Simulation summary

## RhP3O9 (Cc)
r2SCAN shifted to the HSE06 gap results
RI at 589 nm (vibration direction 51° from a): 1.74
refractive index n_b at 589 nm: 1.75
principal refractive index at 589 nm (axis inclined 15° to c): 1.80

## CeTbAgS4 (Imma, no. 74)
r2SCAN+rVV10 shifted to the HSE06 gap results
refractive index along the a axis at 589 nm: 3.09
refractive index n_b at 589 nm: 3.14
refractive index for 589 nm light polarised parallel to the c-axis: 3.18

## Mg2SiSe4 (I-42m)
r2SCAN+rVV10 shifted to the HSE06 gap results
ordinary refractive index at 589 nm: 2.33
refractive index for 589 nm light polarised parallel to the c-axis: 2.27

## RbNp2SbS8 (Cm, no. 8)
r2SCAN+rVV10 shifted to the HSE06 gap results
index of refraction at 589 nm for light polarized perpendicular to the ab-plane: 2.36
refractive index along the a axis at 589 nm: 2.86
refractive index n_b at 589 nm: 2.87

## KCeGeSe4 (P21, no. 4)
r2SCAN+rVV10 shifted to the HSE06 gap results
index of refraction at 589 nm for light polarized perpendicular to the ab-plane: 2.27
refractive index n_b at 589 nm: 2.39
refractive index along the a axis at 589 nm: 2.41

## CsIn(HPO4)2 (P21/c, no. 14)
r2SCAN shifted to the HSE06 gap results
RI at 589 nm (vibration direction 36° from a): 1.62
refractive index n_b at 589 nm: 1.63
principal refractive index at 589 nm (axis inclined 40° to c): 1.64

## TlAs2O6 (P-31m)
r2SCAN shifted to the HSE06 gap results
ordinary refractive index at 589 nm: 2.09
refractive index for 589 nm light polarised parallel to the c-axis: 2.21

## C22H28Cd3N2O14P2 (P-1)
r2SCAN+rVV10 shifted to the HSE06 gap results
index of refraction at 589 nm along a principal axis tilted 27° from b: 1.67
principal refractive index at 589 nm (axis inclined 34° to c): 1.74
RI at 589 nm (vibration direction 31° from a): 1.81